DFT results

When Ge substituting for Si at the C54-TiSi₂(010)/Si(001) interface (0.67×10¹⁴ per cm²) is calculated with DFT-r2SCAN (remark: the contact is strongly strained; an idealized interface; this method failed its lab check), the interface segregation energy E_seg with respect to bulk Si is -0.11 eV and the interface segregation energy relative to bulk C54-TiSi₂ is -0.28 eV.
When Ge-for-Ga substitution at the NiAl/GaAs interface, NiAl(001) ∥ GaAs(001) (0.78×10¹⁴ per cm²) is calculated with DFT-r2SCAN (remark: the reference site may not be converged; an idealized interface; this method failed its lab check on Si and Ge), the interfacial segregation energy relative to bulk GaAs is -0.61 eV.